{"compound": "Cd4 Hg1 S1 Te4", "space_group": "R3m", "method": "r2SCAN", "heat of formation [eV/atom]": -0.51}